Computed values

Calculations on SmCoGe (space group P4/nmm) (double counting: fixed, bands: pbesol, kelvin: 600) with PBEsol+DMFT at 600 K with a fixed double counting (remark: 4f levels left out) yield a magnetic ions' share of the states at the poorer edge of the gap by DMFT, taken as 0 if there is no gap or a wide band sets it of 0.00 % and an electronic heat capacity coefficient by DMFT of 18 mJ/(mol K²).
Calculations on BaLaCrO4 (space group I4mm) with r2SCAN+U yield an isochoric heat capacity (50 K) of 28.0 J/(mol K), an isochoric heat capacity (100 K) of 69.3 J/(mol K), an isochoric heat capacity (200 K) of 121.1 J/(mol K), an isochoric heat capacity (298 K) of 144.2 J/(mol K), an isochoric heat capacity (600 K) of 165.9 J/(mol K) and an isochoric heat capacity (1000 K) of 171.5 J/(mol K).
Calculations on ZnIn2Bi (space group R3m) with r2SCAN+rVV10 yield an energy above hull of 94 meV/atom, a cohesive energy of 2.31 eV/atom, a states at Fermi level of 0.38 per eV per atom, an unenhanced Sommerfeld coefficient of 3.56 mJ/(mol K²), a density of 8.05 g/cm³ and a formation energy with spin-orbit coupling of 0.069 eV/atom.
Calculations on Sc2VO5 (space group P1) with r2SCAN+U yield a vibrational entropy (50 K) of 4.8 J/(mol K), a vibrational entropy (100 K) of 24.0 J/(mol K), a vibrational entropy (200 K) of 80.0 J/(mol K), a vibrational entropy (298 K) of 132.0 J/(mol K), a vibrational entropy (600 K) of 250.4 J/(mol K) and a vibrational entropy (1000 K) of 347.2 J/(mol K).
Calculations on Mg2RuCu (space group P4/mmm) with PBEsol+DMFT yield an electronic heat capacity coefficient γ of 4.976 mJ/(mol K²).
With r²SCAN, we obtain for La6RuZn2 (space group Amm2) an energy above hull of 54 meV/atom, a cohesive energy of 3.88 eV/atom, a states at Fermi level of 1.02 per eV per atom, an unenhanced Sommerfeld coefficient of 21.60 mJ/(mol K²) and a density of 6.75 g/cm³.
Calculations on NpAm6O12 (space group R-3) with r²SCAN yield an isochoric heat capacity (50 K) of 95 J/(mol K), an isochoric heat capacity (100 K) of 203 J/(mol K), an isochoric heat capacity (200 K) of 346 J/(mol K), an isochoric heat capacity (298 K) of 407 J/(mol K), an isochoric heat capacity (600 K) of 454 J/(mol K) and an isochoric heat capacity (1000 K) of 467 J/(mol K).
With Eliashberg theory (on r2SCAN's linear response, with PBEsol's spin-orbit correction), we obtain for B1 HfN (spin-orbit: if heavy) a superconducting temperature by isotropic Eliashberg theory of 13.3 K, a superconducting temperature by anisotropic Eliashberg theory in r2SCAN, with any correction for spin-orbit coupling of 14.0 K, an electron-phonon coupling λ of 0.97, a logarithmic mean energy of the phonons that couple in r2SCAN, with any correction for spin-orbit coupling of 22.2 meV, a Sommerfeld coefficient γ in r2SCAN, with any correction for spin-orbit coupling of 2.75 mJ/(mol K²) and a London penetration depth without defects in r2SCAN, with any correction for spin-orbit coupling of 30 nm. Experiment gives it a superconducting temperature of 6.2 K and a Sommerfeld coefficient of 2.72 mJ/(mol K²) (B1, low-temperature specific heat).
Calculations on YCo3O6 (space group C2/m) with r2SCAN+U yield a vibrational entropy (50 K) of 5 J/(mol K), a vibrational entropy (100 K) of 24 J/(mol K), a vibrational entropy (200 K) of 79 J/(mol K), a vibrational entropy (298 K) of 138 J/(mol K), a vibrational entropy (600 K) of 280 J/(mol K) and a vibrational entropy (1000 K) of 399 J/(mol K).
Calculations on K5Li2EuF10 (space group Pnma) with r²SCAN yield a vibrational entropy (50 K) of 40 J/(mol K), a vibrational entropy (100 K) of 149 J/(mol K), a vibrational entropy (200 K) of 355 J/(mol K), a vibrational entropy (298 K) of 504 J/(mol K), a vibrational entropy (600 K) of 797 J/(mol K) and a vibrational entropy (1000 K) of 1022 J/(mol K).
With GGA-PBEsol, we obtain for zinc blende MgSe (space group F-43m) (under an applied pressure of 0.5 GPa) a mean linear thermal expansion coefficient at 300 K of 3.786 10⁻⁶/K, a mean Grüneisen parameter at 300 K of 0.388, a heat capacity at constant pressure at 300 K of 45.92 J/(mol K) and an entropy at 298.15 K of 66.18 J/(mol K). When MgSe (phase not stated) at ambient pressure is measured, the standard entropy is 62.8 J/(mol K) (298 K). When MgSe (rock salt, Fm-3m) at ambient pressure is measured, the heat capacity is 47.98 J/(mol K) (298 K).
Calculations on ZrMn6AlSn5 (space group P-6m2) with r²SCAN yield an energy above hull of 21 meV/atom, a cohesive energy of 3.63 eV/atom, a states at Fermi level of 0.56 per eV per atom, an unenhanced Sommerfeld coefficient of 17.2 mJ/(mol K²), a density of 7.34 g/cm³ and a formation energy with spin-orbit coupling of -0.166 eV/atom.